Simulation summary

r2SCAN meta-GGA run on orthorhombic InS (space group Pnnm), (010) surface, 21.4 Å film finished: work function = 4.5 eV
r²SCAN+rVV10 run on KLu4Au5 (space group P4/mmm), (001) surface finished: work function = 1.9 eV
GGA-PBEsol run on gamma-TiCu, (001) surface, 17.5 Å slab finished: work function = 4.3 eV
r²SCAN+rVV10 run on AcS (space group Fm3̄m), (100) surface finished: work function = 1.8 eV
r2SCAN meta-GGA run on La2IrSi3 (space group P6/mmm), (20-21) surface finished: work function = 3.6 eV
r2SCAN meta-GGA run on PrPt₂H₂ (space group P6/mmm), (101̄1) surface finished: work function = 3.9 eV
GGA-PBE run on Ni5PtBe4 (space group P4/nmm), (001) surface, no spin finished: work function = 5.5 eV
GGA-PBE run on MoSi2-type Hf₂Cu, (110) surface, 6.6 Å slab finished: work function = 4.0 eV